Computed values

## MgCd2Se3 [Imm2, #44]
derived from AMSET without the carriers' screening of phonons (r2SCAN's bands fitted to HSE06's, with spin-orbit coupling), and from the phonons' Boltzmann equation (r2SCAN+rVV10) results
dimensionless figure of merit at 600 K, optimized over hole concentration, with the phonon thermal conductivity scaled from 300 K: 0.193